{"formula": "orthorhombic ordered Hg0.5Zn0.5Se(1 1 0) surface", "sg": "Pna21, No. 33", "case": "terminated by Se over Zn, from the bulk band edges", "xc": "HSE06", "surface IP [eV]": 6.0}
{"formula": "monoclinic Ti2GeO6(0 0 1) surface", "sg": "C2/c, No. 15", "case": "10.1 Å film", "xc": "SG4", "surface IP [eV]": 7.3}
{"formula": "cubic Ba4MnSn3O12(2 1 1) surface", "sg": "Im-3m, No. 229", "case": "terminated by half a plane of O over Ba2Sn2O2, from the bulk band edges", "xc": "r2SCAN+U", "surface IP [eV]": 6.3}
{"formula": "monoclinic Sr3Cd2P4(0 1 0) surface", "sg": "C2/m, No. 12", "case": "4.3 Å film", "xc": "GGA-PBEsol", "surface IP [eV]": 3.1}
{"formula": "cubic ordered InAs0.25P0.75(1 0 0) surface", "sg": "P-43m, No. 215", "case": "terminated by half a plane of AsP over 2 In, from the bulk band edges", "xc": "r2SCAN+rVV10", "surface IP [eV]": 5.3}
{"formula": "half-Heusler TiNiSn(1 0 0) surface", "sg": "F-43m, No. 216", "case": "terminated by half a plane of Ni over TiSn, from the bulk band edges", "xc": "HSE06", "surface IP [eV]": 4.5}
{"formula": "Zn3N2", "sg": "Ia-3", "case": "(100) surface, ending in half a plane of Zn over half a plane of N, half a plane of N, half a plane of N, half a plane of Zn and 2 Zn, from the bulk band edges", "xc": "r²SCAN", "surface IP [eV]": 4.2}
{"formula": "cubic MnSc2O4(1 1 0) surface", "sg": "Fd-3m, No. 227", "case": "terminated by half a plane of O over half a plane of Sc, half a plane of O and MnScO2, from the bulk band edges", "xc": "r2SCAN+U", "surface IP [eV]": 5.8}
{"formula": "Sr8RhSi2O14", "sg": "C2", "case": "(20-1) surface, ending in O over SiO, from the bulk band edges", "xc": "HSE06", "surface IP [eV]": 5.7}
{"formula": "triclinic Cu2C3N3H5I2(1 0 2) surface", "sg": "P-1, No. 2", "case": "terminated by H over CN, from the bulk band edges", "xc": "r2SCAN+rVV10", "surface IP [eV]": 4.9}
{"formula": "Ba4FeTaO8", "sg": "Cmmm", "case": "(041) surface, ending in BaO over half a plane of Fe and 2 O, from the bulk band edges", "xc": "HSE06", "surface IP [eV]": 4.0}
{"formula": "cubic Zn4P6N12Se(2 1 1) surface", "sg": "I-43m, No. 217", "case": "terminated by half a plane of N over N, from the bulk band edges", "xc": "r²SCAN", "surface IP [eV]": 7.0}